Calculated properties

Cr2MoVN4 (space group P-6m2), P-6m2 order with 9% unlike pairs by HSE06 hybrid DFT (remark: doubtful: it includes the strain energy of another functional's geometry) → relative energy vs. the P-6m2 ordering with 18% heteroatomic pairs 66.47 meV/atom